Calculated properties

Within r²SCAN with HSE06 band edges, an O vacancy defect in In2Ti2O7 [C2/m, monoclinic] (Wyckoff 2c, x = 0, y = 0, z = 0.5, in the chemical potential limit that most favors the defect) (remark: further charges may be stable) is found to have a formation energy with the Fermi level at midgap of 0.35 eV. A N atom occupying a Se lattice site in Cu2CdSnSe2S2 [C2, monoclinic] (at the chemical potential limit most favorable to the defect) was studied in r²SCAN with HSE06 band edges, where its formation energy with the Fermi level at midgap equals 3.08 eV. A La vacancy defect in LaAgOTe [P4/nmm, tetragonal] (at the chemical potential limit most favorable to the defect) was studied in r²SCAN with HSE06 band edges, where its formation energy with the Fermi level at midgap equals -0.51 eV. Antisite Zn on the S sublattice in 4H-ZnS (2a site (0, 0, 0.19), most favorable growth conditions for the defect) was studied in r²SCAN with HSE06 band edges (remark: further charges may be stable), where its formation energy with the Fermi level at midgap equals 2.90 eV.